Calculated properties

Crystal; Space group; Functional; Result
In₃NAsSb; Cm; SevenNet-0 (machine-learned potential); unit cell volume (Z = 2) 317.9 Å³
Rb2SnO2; P212121; DFT (r2SCAN); "unit cell volume 488.8 Å³; number of atoms in the cell 20"
NdCd; Pm-3m; DFT (PBEsol); "unit cell volume 55.10 Å³; number of formula units Z 1"
L12 LaPd₃; -; DFT (r2SCAN); "unit cell volume 74.20 Å³; number of formula units Z 1"